{"formula": "Ni3CrLa2As4", "sg": "#115", "xc": "r2SCAN", "volume scaling exponent of the magnetic moment": 0.65, "bulk modulus (K) [GPa]": 110}
{"formula": "BiAlGeO5", "sg": "C2/c", "xc": "r2SCAN shifted to the HSE06 gap with spin–orbit coupling", "RI (long-wavelength limit)": 2.10, "ε_∞": 4.40, "589 nm refractive index": 2.17, "zero-frequency electronic birefringence Δn(0)": 0.067, "double refraction for 589 nm light": 0.065, "V-number": 21}
{"formula": "AlPt3Mn2", "sg": "#99", "xc": "optB88-vdW", "mean density of states in a window of roughly ±0.2 eV centred on E_F [states/eV per atom]": 0.605, "spin polarization P close to the Fermi level [%]": 24.33, "largest local spin magnetic moment μ_spin [Bohr magnetons]": 3.505}
{"formula": "NbRhPtCu", "sg": "I-4m2", "xc": "r2SCAN", "average Bader charge of Nb [e]": 1.54, "average Bader charge of Rh [e]": -0.55, "average Bader charge of Pt [e]": -1.01, "average Bader charge of Cu [e]": 0.02}
{"formula": "AgFe2F8", "sg": "C2/m", "xc": "r2SCAN with spin–orbit coupling", "Ag orbital moment for magnetization along [3 0 −1] [Bohr magnetons]": 0.022, "Fe orbital moment for magnetization along [3 0 −1] [Bohr magnetons]": 0.008, "Ag orbital moment for magnetization along [104] [Bohr magnetons]": 0.106, "Fe orbital moment for magnetization along [104] [Bohr magnetons]": 0.008}
{"formula": "HgCu2GeTe4", "sg": "#40", "xc": "PBEsol", "formation energy per atom [eV atom⁻¹]": -0.04}
{"formula": "AlGaInP3", "sg": "#25", "xc": "r2SCAN", "hole eff. mass (directional harmonic avg.) [m_e]": 0.295}
{"formula": "Hg6Sb5Br7", "sg": "#205", "xc": "HSE06", "calculated band gap [eV]": 1.94}
{"formula": "ZnCuTi", "sg": "#129", "xc": "r2SCAN", "DOS at E_F [per eV per atom]": 0.29}
{"formula": "Ag2AsO4", "sg": "#70", "xc": "r2SCAN", "n(Ag 4d) per atom summed over filled states": 9.6, "occupied Ag 4d band centre relative to E_F [eV]": -2.47, "n(As 4s) per atom summed over filled states": 0.5, "occupied As 4s band centre relative to E_F [eV]": -9.53, "n(As 4p) per atom summed over filled states": 1.2, "occupied As 4p band centre relative to E_F [eV]": -5.81}
{"formula": "Fe12V2Ta3Y", "sg": "#119", "case": "double counting: fixed, bands: r2scan, kelvin: 600", "xc": "r2SCAN+DMFT at 600 K with a fixed double counting, paramagnetic", "paramagnetic DMFT band gap [eV]": 0.0, "largest long-time local moment (z component, paramagnetic DMFT) [Bohr magnetons]": 0.95, "largest DMFT instantaneous on-site magnetic moment (z component) [Bohr magnetons]": 2.07}
{"formula": "C20H10F2N2O2", "sg": "#2", "case": "Cl_F defect, atomic chemical potentials pinned by the products of host decomposition", "xc": "r2SCAN+rVV10 with HSE06 band edges", "formation energy in the 0 charge state with the Fermi level at the valence band maximum [eV]": 0.25}